First-principles data

compound	space group	system	theory	remark	result
Sr3GeO	Pnma	Ge on O's site, in the growth that favours it most	r2SCAN+rVV10 with HSE06 band edges	further charges may be stable	formation energy with Fermi level at valence band top (charge +3) 3.75 eV; formation energy with Fermi level at valence band top (charge +2) 3.24 eV; formation energy with Fermi level at valence band top (charge +1) 3.09 eV; formation energy with Fermi level at valence band top (charge 0) 3.55 eV; formation energy with Fermi level at valence band top (charge -1) 3.98 eV; formation energy with Fermi level at valence band top (charge -2) 4.68 eV
HoN	Fm-3m	-	r2SCAN+SOC	The undoped crystal's own electrons and holes change the coefficient by 10 μV/K or more up to 10¹⁹ per cm³ at 600 K and up to 10²⁰ at 900 K, and the second set's often at heavier doping and lower temperature too. Those values, of which some even have their sign reversed, hang on the gap, and on giving electrons and holes the same relaxation time. r2SCAN usually makes a gap too narrow. In the DFT code and without spin-orbit coupling, HSE06 gives these bands a gap of 0.89 eV	undoped Seebeck coefficient (300 K) -359 μV/K; undoped Seebeck coefficient (600 K) -207 μV/K; undoped Seebeck coefficient (900 K) -143 μV/K
Si₀.₇₅Ge₀.₂₅ on (110) Si with As substitution for either Ge or Si at the interface	-	impurity sheet density 0.6×10¹⁴ cm⁻²	DFT-r2SCAN	the alloy is an ordered stand-in	segregation energy (from the interior of Si) -0.03 eV; segregation energy (from the interior of Si0.75Ge0.25) 0.03 eV
C₁₅H₁₄BrNO₄	P1	-	r2SCAN+rVV10	-	mean Bader charge (C) 0.35 e; mean Bader charge (H) 0.07 e; mean Bader charge (O) -1.20 e; mean Bader charge (N) -1.27 e; mean Bader charge (Br) -0.14 e